First-principles data

Ba3Si6O12N2 (space group P-3) by DFT-r2SCAN -> compressive thermal stress along a per unit temperature rise in a fixed cell at 300 K 1.9 MPa/K, ∂Pb/∂T at constant strain at 300 K 1.9 MPa/K, thermal pressure coefficient along the c axis at 300 K 2.1 MPa/K
chalcopyrite silver gallium selenide by DFT-r2SCAN -> compressive thermal stress along a per unit temperature rise in a fixed cell at 300 K 1.4 MPa/K, ∂Pb/∂T at constant strain at 300 K 1.4 MPa/K, thermal pressure coefficient along the c axis at 300 K 0.92 MPa/K
IrIn6O12 (space group R-3) by DFT-r2SCAN -> compressive thermal stress along a per unit temperature rise in a fixed cell at 300 K 2.8 MPa/K, ∂Pb/∂T at constant strain at 300 K 2.8 MPa/K, thermal pressure coefficient along the c axis at 300 K 4.0 MPa/K
Hf2Si (space group I4/mcm) by DFT-r2SCAN -> compressive thermal stress along a per unit temperature rise in a fixed cell at 300 K 2.7 MPa/K, ∂Pb/∂T at constant strain at 300 K 2.7 MPa/K, thermal pressure coefficient along the c axis at 300 K 3.7 MPa/K
HfCa2O4 (space group Pbam) by DFT-r2SCAN -> compressive thermal stress along a per unit temperature rise in a fixed cell at 300 K 4.2 MPa/K, ∂Pb/∂T at constant strain at 300 K 3.5 MPa/K, thermal pressure coefficient along the c axis at 300 K 4.1 MPa/K